DFT results

Compound & Symmetry & Functional & Result \\
\hline
Cs3Ba2PuO6 & C2/m & r2SCAN shifted to the HSE06 gap & n(589 nm) nearly ⊥ ab 1.89; index of refraction at 3° to the a-axis for a wavelength of 589 nm 1.92; n (E ∥ b, λ = 589 nm) 1.93 \\
C6H18Cl2O6P2Pd & Cc & r2SCAN+rVV10 & effective mass of holes at an angle of 12° to [101] 38 m_0 \\
Y3ScRh8 & R3m & r2SCAN & occupation n_4d per Y atom 2.0; EF-referenced center of mass of the occupied Y 4d partial DOS -2.61 eV; occupation n_3d per Sc atom 1.7; EF-referenced center of mass of the occupied Sc 3d partial DOS -2.27 eV; occupation n_4d per Rh atom 8.3; EF-referenced center of mass of the occupied Rh 4d partial DOS -2.65 eV \\
ScAgInSn & Pmmm & r2SCAN & E_f -0.4 eV/atom \\